First-principles data

cubic K$_{3}$MoBr$_{6}$ in Fm-3m, cubic
functional: GGA-PBE
conventional cell volume: 1486 Å³
number of atoms in the cell: 40

monoclinic CsTaNbS$_{4}$ in P2$_{1}$/m, monoclinic
functional: r²SCAN
conventional cell volume (14 atoms): 353.1 Å³

Hf4ZrGa in C2/m
functional: r²SCAN
conventional cell volume: 251.3 Å³
number of formula units Z: 2
volume per atom: 20.94 Å³

tetragonal water (H$_{2}$O) in P4$_{2}$nm, tetragonal
functional: r2SCAN+rVV10
conventional cell volume: 36.48 Å³
number of atoms in the cell: 6

orthorhombic NaSbSe$_{2}$ in Pmmn, orthorhombic
functional: MACE-MPA-0 (machine-learned potential)
conventional cell volume (8 atoms): 210.6 Å³
volume per atom: 26.32 Å³

tetragonal Co$_{4}$Ti$_{4}$Si$_{7}$ in I4/mmm, tetragonal
functional: GGA-PBE
conventional cell volume (60 atoms): 770.4 Å³

tetragonal ordered InP$_{0.6}$As$_{0.4}$ in I-4m2, tetragonal
functional: GGA-PBE
conventional cell volume (20 atoms): 553.7 Å³
volume per atom: 27.68 Å³

rhombohedral MgZnC$_{2}$N$_{4}$ in R-3m, rhombohedral
functional: PET-OMat-S (machine-learned potential)
conventional cell volume (hexagonal axes): 266.8 Å³
number of formula units Z: 3

tetragonal CaRh$_{2}$GaSi in I4mm, tetragonal
functional: HSE
conventional cell volume (Z = 2): 173.9 Å³

monoclinic Ca$_{2}$TiO$_{4}$ in P2$_{1}$/c, monoclinic
functional: r2SCANh
conventional cell volume: 376.3 Å³
number of formula units Z: 4

rhombohedral boron antimonide (BSb) in R-3m, rhombohedral
functional: r²SCAN
conventional cell volume (hexagonal axes): 222.7 Å³
number of atoms in the cell: 12

tetragonal SrTiPt$_{2}$Ga in I-4m2, tetragonal
functional: HISS
conventional cell volume: 199.9 Å³
number of atoms in the cell: 10

C8H12N4 in P-1
functional: HSE06+D3
conventional cell volume (Z = 1): 227.2 Å³

monoclinic ordered P$_{2}$Te$_{1.5}$S$_{1.5}$ in Cm, monoclinic
functional: rev-vdW-DF2
conventional cell volume (20 atoms): 465.7 Å³

Sr2IrN2 in I4/mmm
functional: GGA-PBEsol
conventional cell volume (Z = 2): 185.0 Å³
volume per atom: 18.50 Å³

ThCr2Si2-type LaCo2P2 in I4/mmm
functional: GGA-PBEsol
conventional cell volume: 154.7 Å³
number of formula units Z: 2

rhombohedral GeHf$_{2}$N$_{4}$ in R3m, rhombohedral
functional: GGA-PBEsol
conventional cell volume (hexagonal axes, Z = 6): 508.2 Å³

hexagonal WRu in P-6m2, hexagonal
functional: SCAN
conventional cell volume: 28.61 Å³
number of formula units Z: 1

Ca4InGe4 in C2/c
functional: r²SCAN
conventional cell volume: 881.6 Å³
number of atoms in the cell: 36

ZrTiPt in P4/nmm
functional: PET-OMat-S (machine-learned potential)
conventional cell volume: 108.7 Å³
number of formula units Z: 2

monoclinic Sn$_{3}$Se$_{4}$Te$_{2}$ in C2/m, monoclinic
functional: optPBE-vdW
conventional cell volume (Z = 2): 540.1 Å³

monoclinic RuAsTe in P2$_{1}$/c, monoclinic
functional: r²SCAN
conventional cell volume: 239.0 Å³
number of formula units Z: 4

LiV2O4 in Imma
functional: r2SCAN+U
conventional cell volume (28 atoms): 286.4 Å³

monoclinic sodium tantalate (NaTaO$_{3}$) in C2/m, monoclinic
functional: r2SCAN+rVV10
conventional cell volume: 547.6 Å³
number of atoms in the cell: 40

LaY5Al6 in Immm
functional: r²SCAN
conventional cell volume: 577.0 Å³
number of formula units Z: 2
volume per atom: 24.04 Å³

CaAl2Si2-type BaCd$_{2}$As$_{2}$ in P-3m1, trigonal
functional: r²SCAN
conventional cell volume (5 atoms): 138.5 Å³
volume per atom: 27.70 Å³

chalcopyrite silver gallium telluride
functional: GGA-PBEsol
conventional cell volume (16 atoms): 477.2 Å³

orthorhombic magnesium telluride (MgTe) in Cmc2$_{1}$, orthorhombic
functional: revTPSS
conventional cell volume: 272.5 Å³
number of atoms in the cell: 8
volume per atom: 34.06 Å³

rhombohedral ordered In$_{0.5}$Sc$_{0.5}$N in R3m, rhombohedral
functional: PET-OMat-S (machine-learned potential)
conventional cell volume (hexagonal axes): 184.4 Å³
number of atoms in the cell: 12
volume per atom: 15.36 Å³

monoclinic copper germanium sulfide
functional: PBEsol+D3(BJ)
conventional cell volume (Z = 4): 425.9 Å³

monoclinic Fr$_{5}$BrClI$_{3}$ in Cm, monoclinic
functional: GGA-PBEsol
conventional cell volume (20 atoms): 1069 Å³

hexagonal Sn$_{4}$C$_{2}$TeSe in P-6m2, hexagonal
functional: LDA
conventional cell volume: 155.5 Å³
number of formula units Z: 1
volume per atom: 19.44 Å³